Calculated properties

compound	space group	system	method	remark	result	measured
Li$_{2}$MnN$_{2}$	P$\bar{3}$m1	-	r²SCAN	-	mean electron mass 1.60 m_e	-
δ-AuSn	-	+2% biaxial strain parallel to (0001), zero out-of-plane strain	HSEsol	-	calculated band gap 0.00 eV	unstrained AuSn (B8_1, P63/mmc): band gap 0 eV (a metal, no gap)
TlPmMgBr6	P-31c	-	r2SCAN+rVV10	4f levels left out	energy above hull 63 meV/atom; density 4.58 g/cm³; formation energy with spin-orbit coupling -1.681 eV/atom	-
PbUS$_{3}$	Pnma	-	r2SCAN+rVV10	-	field gradient Vzz (Pb) 14.2 ×10²¹ V/m²; field gradient's asymmetry (Pb) 0.49	-
kagome Fe3Sn2	R-3m	-	r²SCAN	-	depth of absorption at 30.4 nm by TDDFT 18.0 nm; depth of absorption at 58.4 nm by TDDFT 17.7 nm; reflectance at 30.4 nm by TDDFT 0.48 %; reflectance at 58.4 nm by TDDFT 3.7 %	-
α-PbO2-type zinc difluoride	-	electron carriers	r2SCAN + SOC	-	highest power factor over relaxation time (300 K) 2.8 ×10¹⁰ W/(m K² s); highest power factor over relaxation time (600 K) 7.8 ×10¹⁰ W/(m K² s); highest power factor over relaxation time (900 K) 14 ×10¹⁰ W/(m K² s)	-
NaAlTeS	Cc	-	r2SCAN+rVV10	-	mean Bader basin volume (Na) 10.6 Å³; mean Bader basin volume (Al) 6.5 Å³; mean Bader basin volume (Te) 52.5 Å³; mean Bader basin volume (S) 38.2 Å³	-
Pm$\bar{3}$m Na$_{3}$OCl (100) covered by Pmmn Cu$_{3}$Sn (021)	-	-	r2SCAN+rVV10	-	shortest distance across 1.96 Å; interface dipole 2.44 eV	-
As2O3	C2	sheet, 3 layers	HSE12s	-	surface electron affinity 1.82 eV	-
Gd3Ru4Si12	Cmce	-	r²SCAN	-	states at the Fermi level per eV per atom of its element (Gd 5d) 0.26; states at the Fermi level per eV per atom of its element (Gd 4f) 0.027; states at the Fermi level per eV per atom of its element (Ru 4d) 0.28; states at the Fermi level per eV per atom of its element (Si 3p) 0.097	-
Rh$_{4}$Cu	R$\bar{3}$m	(10$\bar{1}$1) slab, film 6.9 angstroms in thickness	HSE06	-	density of states within about 0.2 eV of the Fermi level 0.800 states/eV per atom	-
LaMnGe$_{3}$	I4mm	-	r²SCAN	-	elastic constant (C11) 124 GPa; elastic constant (C12) 38.2 GPa; elastic constant (C13) 50.6 GPa; elastic constant (C33) 120 GPa; elastic constant (C44) 36.1 GPa; elastic constant (C66) 35.8 GPa	-
ordered Y$_{2}$Si$_{0.5}$Ge$_{0.5}$S	I$\bar{4}$m2	-	r²SCAN	-	calculated band gap 0.00 eV	-
RbAuO$_{2}$	Cmcm	calculated at 300 K	r²SCAN	-	cubic forces at classical thermal displacements percent of harmonic 15; four phonon percent of heat carrying phonons scattering 14; tunnelling percent of conductivity 4	-
ordered AgAl$_{0.25}$Ga$_{0.75}$Te$_{2}$	P1	-	PET-OMAD-S+D3(BJ) (machine-learned potential)	-	energy of formation -0.11 eV/atom	-
ZnTi$_{3}$N$_{2}$	P6$_{3}$/mmc	-	r²SCAN	-	field gradient Vzz (Zn) -9.10 ×10²¹ V/m²; field gradient's asymmetry (Zn) 0.00; quadrupole coupling size (Zn) 26.8 MHz; highest NQR line (Zn) 8.05 MHz; field gradient Vzz (N) 0.34 ×10²¹ V/m²; field gradient's asymmetry (N) 0.00	-
CaMg$_{5}$As$_{4}$	P$\bar{3}$m1	-	HSE12	-	elastic constant C13 27.36 GPa; elastic constant C33 97.87 GPa; elastic constant C44 31.53 GPa; Poisson's ratio (Hill average) 0.269; longitudinal speed of sound in a polycrystal 5.332 km/s; transverse speed of sound in a polycrystal 2.999 km/s	-
PrCoGe	P4/nmm	-	r²SCAN	-	quadrupole coupling size (Ge) 5.83 MHz; highest NQR line (Ge) 0.939 MHz	-
ordered Hg$_{0.8}$Cd$_{0.2}$Te$_{0.2}$Se$_{0.8}$	I$\bar{4}$m2	-	r2SCAN + SOC	The undoped crystal's own electrons and holes change the coefficient by 10 μV/K or more up to 10¹⁹ per cm³ at 300 K, up to 10²⁰ at 600 K and up to 10²⁰ at 900 K, and the second set's often at heavier doping and lower temperature too. Those values, of which some even have their sign reversed, hang on the gap, and on giving electrons and holes the same relaxation time. r2SCAN can close a real gap	undoped conductivity over relaxation time (300 K) 0.76 ×10¹⁸ per Ω m s; undoped conductivity over relaxation time (600 K) 2.1 ×10¹⁸ per Ω m s; undoped conductivity over relaxation time (900 K) 3.7 ×10¹⁸ per Ω m s	-
ordered VMn$_{2}$Ge$_{0.5}$Si$_{0.5}$	P4/mmm	P4/mmm configuration, 67% heteroatomic pairs	PBEsol	-	calculated band gap 0.00 eV	-
InPO4·H2O	P-1	holes	HSE06 + SOC	The holes are so heavy that they may hop rather than move in bands, which the calculation assumes	highest power factor over relaxation time (300 K) 11 ×10¹⁰ W/(m K² s); highest power factor over relaxation time (600 K) 13 ×10¹⁰ W/(m K² s); highest power factor over relaxation time (900 K) 13 ×10¹⁰ W/(m K² s)	-
Sr$_{3}$Ag$_{2}$Cu$_{2}$P$_{4}$	P$\bar{3}$m1	-	PBEsol	-	volume 20.8 Å³/atom	-
LiSr3Be3(BO3)3F4	R3m	-	r2SCAN shifted to the HSE06 gap	-	refractive index at long wavelengths 1.57; electronic permittivity 2.46; refractive index at 589 nm 1.58; birefringence at long wavelengths 0.041; birefringence at 589 nm 0.042; Abbe number 81	-
ScZr$_{5}$N$_{4}$	C2/m	dilute limit of Rh doping	r²SCAN	-	heat of solution of Rh 1.57 eV; heat of solution of Rh at saturation 3.16 eV; change of volume by one atom of Rh -7.5 Å³	-
PrMo$_{2}$SbO$_{9}$	C2/c	-	r²SCAN	-	field gradient Vzz (Sb) -40.1 ×10²¹ V/m²; field gradient's asymmetry (Sb) 0.04; quadrupole coupling size (Sb) 527 MHz; highest NQR line (Sb) 158 MHz	-
Ba$_{2}$Ca$_{3}$Si$_{2}$N$_{6}$	C2/m	-	an estimate of Ce³⁺'s light (r2SCAN+U ΔSCF and a learned potential's force constants, scaled to measurement)	-	estimated energy of Ce³⁺'s 5d-4f emission 1.58 eV	-
Sr$_{2}$TeF$_{2}$	I4/mmm	Br$_{Te}$, at the chemical potential limit most favorable to the defect	r2SCAN with HSE06 band edges	further charges may be stable	formation energy with Fermi level in mid gap -0.53 eV	-
C₅H₄AgN₂O₆Re	P2₁/c	-	r2SCAN+rVV10	-	field gradient Vzz (Ag) -16.3 ×10²¹ V/m²; field gradient's asymmetry (Ag) 0.34; field gradient Vzz (Re) 5.99 ×10²¹ V/m²; field gradient's asymmetry (Re) 0.29; quadrupole coupling size (Re) 281 MHz; highest NQR line (Re) 82.9 MHz	-
Sm(SeO$_{3}$)Cl	Pnma	-	r²SCAN	-	bulk modulus 39 GPa	-
Nb2RhIr5	Pbam	-	r²SCAN	-	energy of formation -0.66 eV/atom	-
Mg$_{2}$NbGa$_{4}$	I4/mmm	-	r²SCAN	-	volume 18.4 Å³/atom	-
LaZnSiSb	P$\bar{4}$m2	-	r2SCAN+rVV10	-	volume 23.7 Å³/atom	-